DFT results

We ran DFT-r2SCAN on AuSn4SeS2 in P2/m and found that its Fermi-level DOS projected onto Au 5d orbitals (per eV per Au atom) is 0.035, its Fermi-level DOS projected onto Sn 5s orbitals (per eV per Sn atom) is 0.047, its Fermi-level DOS projected onto Sn 5p orbitals (per eV per Sn atom) is 0.36, its Fermi-level DOS projected onto Se 4p orbitals (per eV per Se atom) is 0.096 and its Fermi-level DOS projected onto S 3p orbitals (per eV per S atom) is 0.15.